DFT results

* orthorhombic CaNO2Ta(100) surface (space group Pmc21, orthorhombic), terminated by CaO over N, from the bulk band edges: DFT-HSE06 surface EA 0.81 eV